Within r2SCAN meta-GGA, Sc5SiSe5 (space group C2/m) is found to have a colour parameter L* of 63, an a* of -1, a CIELAB yellow-blue coordinate b* of -2 and a chroma C* of 2. Within r2SCAN meta-GGA, Ag3PtCa4 (space group Pm, no. 6) is found to have a colour parameter L* of 82, an a* of -1, a CIELAB yellow-blue coordinate b* of 8 and a chroma C* of 8. Within r2SCAN meta-GGA, Sn2NiCoLa6 (space group I4/mmm, no. 139) is found to have a colour parameter L* of 75, an a* of 2, a CIELAB yellow-blue coordinate b* of -5 and a chroma C* of 6. Ga4In5Ag (space group P4/mmm, no. 123) was studied in r2SCAN meta-GGA, where its colour parameter L* equals 96, its a* equals 0.00, its CIELAB yellow-blue coordinate b* equals 0.00 and its chroma C* equals 0.00. Ca3Au2Zn9 (space group Immm) was studied in r2SCAN meta-GGA, where its colour parameter L* equals 86, its a* equals 1, its CIELAB yellow-blue coordinate b* equals 3 and its chroma C* equals 3. Within r2SCAN meta-GGA, Ti2IrCu (space group Fm-3m) is found to have a colour parameter L* of 70, an a* of -2, a CIELAB yellow-blue coordinate b* of -5 and a chroma C* of 5. ZnNi8P2 (space group P-1, no. 2) was studied in r2SCAN meta-GGA, where its colour parameter L* equals 78, its a* equals 2, its CIELAB yellow-blue coordinate b* equals 5 and its chroma C* equals 5. Ga3Ag5 (space group Immm, no. 71) was studied in r2SCAN meta-GGA, where its colour parameter L* equals 88, its a* equals 2, its CIELAB yellow-blue coordinate b* equals 1 and its chroma C* equals 3. Within r2SCAN meta-GGA, PtPd3Fe2 (space group Cmmm, no. 65) is found to have a colour parameter L* of 83, an a* of 0.00, a CIELAB yellow-blue coordinate b* of 0.00 and a chroma C* of 0.00. Ir2NiW (space group Pmmm, no. 47) was studied in r2SCAN meta-GGA, where its colour parameter L* equals 83, its a* equals 0.00, its CIELAB yellow-blue coordinate b* equals 1 and its chroma C* equals 1. GaAu2Mg4 (space group R-3m, no. 166) was studied in r2SCAN meta-GGA, where its colour parameter L* equals 93, its a* equals -1, its CIELAB yellow-blue coordinate b* equals 0.00 and its chroma C* equals 1. Within r2SCAN meta-GGA, Al3PdCa2 (space group P6_3/mmc, no. 194) is found to have a colour parameter L* of 79, an a* of 1, a CIELAB yellow-blue coordinate b* of -2 and a chroma C* of 2. Au2Mg (space group Cmcm, no. 63) was studied in r2SCAN meta-GGA, where its colour parameter L* equals 89, its a* equals 0.00, its CIELAB yellow-blue coordinate b* equals 8 and its chroma C* equals 8. Ca2Cu7Al3 (space group P2/m) was studied in r2SCAN meta-GGA, where its colour parameter L* equals 84, its a* equals 2, its CIELAB yellow-blue coordinate b* equals 20 and its chroma C* equals 20. Within r2SCAN meta-GGA, Mg3Sr2Ba2 (space group R-3m, no. 166) is found to have a colour parameter L* of 76, an a* of 0.00, a CIELAB yellow-blue coordinate b* of 3 and a chroma C* of 3. Rh3Te2 (space group Ibam, no. 72) was studied in r2SCAN meta-GGA, where its colour parameter L* equals 79, its a* equals 0.00, its CIELAB yellow-blue coordinate b* equals 0.00 and its chroma C* equals 0.00. Within r2SCAN meta-GGA, Cu8Au4Ga (space group Pmm2) is found to have a colour parameter L* of 85, an a* of 2, a CIELAB yellow-blue coordinate b* of 8 and a chroma C* of 8. Within r2SCAN meta-GGA, GaCuIrCa2 (space group Imm2, no. 44) is found to have a colour parameter L* of 76, an a* of -1, a CIELAB yellow-blue coordinate b* of 4 and a chroma C* of 4. Within r2SCAN meta-GGA, Mg2Rh2P (space group P4/mbm) is found to have a colour parameter L* of 75, an a* of 1, a CIELAB yellow-blue coordinate b* of 4 and a chroma C* of 4. Within r2SCAN meta-GGA, YCaB12 (space group P4/mmm, no. 123) is found to have a colour parameter L* of 52, an a* of -5, a CIELAB yellow-blue coordinate b* of -15 and a chroma C* of 16. RuWTa3 (space group Cmcm, no. 63) was studied in r2SCAN meta-GGA, where its colour parameter L* equals 83, its a* equals 0.00, its CIELAB yellow-blue coordinate b* equals 1 and its chroma C* equals 1. Pd3S (space group I-4, no. 82) was studied in r2SCAN meta-GGA, where its colour parameter L* equals 77, its a* equals 1, its CIELAB yellow-blue coordinate b* equals 2 and its chroma C* equals 2. Within r2SCAN meta-GGA, Co2ScYGe2 (space group P-3m1, no. 164) is found to have a colour parameter L* of 71, an a* of 2, a CIELAB yellow-blue coordinate b* of 7 and a chroma C* of 7. Within r2SCAN meta-GGA, PtIr2W2B5 (space group Imm2, no. 44) is found to have a colour parameter L* of 75, an a* of 5, a CIELAB yellow-blue coordinate b* of -1 and a chroma C* of 5.